First-principles data

DFT-r2SCAN run on Ga8O5(BO4)(BO3)3 [Cm] finished: unit-cell volume (Z = 2) = 678.0 Å³
DFT-PBE run on BInN4Sc2 [P2/m] finished: unit-cell volume = 106.3 Å³, number of formula units Z = 1
PET-MAD-S 1.6 (machine-learned potential) run on PtRu2 [C2/c] finished: unit-cell volume (Z = 4) = 168.4 Å³
PET-OMAD-S (machine-learned potential) run on Ge2Ni2PdV [P4mm] finished: unit-cell volume = 78.67 Å³, number of atoms in the cell = 6
DFT (LDA) run on Cs3Li2P2Rb [Pm] finished: unit-cell volume = 250.3 Å³, number of atoms in the cell = 8
MACE-MPA-0 (machine-learned potential) run on GaIn4N5 [I4/m] finished: unit-cell volume (20 atoms) = 247.0 Å³, volume per atom = 12.35 Å³
MACE-MPA-0 (machine-learned potential) run on Bi3Cd4Na [P4/mmm] finished: unit-cell volume (Z = 1) = 252.7 Å³
DFT-PBE run on I6NaRbSn2 [P4/mmm] finished: unit-cell volume (10 atoms) = 490.1 Å³
SevenNet-0 (machine-learned potential) run on Fe2GeIn [Fm-3m] (remark: not the ground state) finished: unit-cell volume = 231.6 Å³, number of formula units Z = 4
BEEF-vdW run on open-framework elemental silicon (Si24) finished: unit-cell volume (24 atoms) = 524.7 Å³
rev-vdW-DF2 run on Al3B5N5P3 [P3m1] finished: unit-cell volume = 169.2 Å³, number of formula units Z = 1
DFT (LDA) run on AgY3Zn2 [P-3m1] finished: unit-cell volume (6 atoms) = 126.5 Å³, volume per atom = 21.08 Å³
DFT-r2SCAN run on N3NaORe2 [Pm] finished: unit-cell volume = 84.21 Å³, number of formula units Z = 1
DFT-r2SCAN run on As3Fe3Ge4 [Im-3m] finished: unit-cell volume (40 atoms) = 577.2 Å³
DFT-r2SCAN run on HfN3TiZr [Cm] finished: unit-cell volume = 132.9 Å³, number of formula units Z = 2
SevenNet-0 (machine-learned potential) run on cesium hydrogen fluoride [I4/mcm] finished: unit-cell volume = 308.1 Å³, number of atoms in the cell = 16, volume per atom = 19.26 Å³
r2SCAN+D3(BJ) run on Ga3Se4 [R-3m] finished: unit-cell volume (hexagonal axes, Z = 3) = 446.7 Å³
DFT-r2SCAN run on BCGa [P-6m2] (remark: doubtful) finished: unit-cell volume (Z = 1) = 32.56 Å³, volume per atom = 10.85 Å³
DFT-PBEsol run on As3Ga2In [Cmc21] finished: unit-cell volume (Z = 4) = 585.2 Å³, volume per atom = 24.38 Å³
r2SCAN+D4 run on Bi2Te [P4/nmm] finished: unit-cell volume (6 atoms) = 213.1 Å³
DFT-r2SCAN run on Ca2Rh [C2/m] finished: unit-cell volume = 320.8 Å³, number of atoms in the cell = 12, volume per atom = 26.73 Å³
DFT-PBEsol run on GeMgS2 [P4/mmm] finished: unit-cell volume (4 atoms) = 72.98 Å³, volume per atom = 18.25 Å³
revTPSS run on AlCaMg11 [C2/m] finished: unit-cell volume = 611.5 Å³, number of formula units Z = 2
DFT-HSE06 run on CoGdPbSi2 [Aem2] finished: unit-cell volume = 374.8 Å³, number of atoms in the cell = 20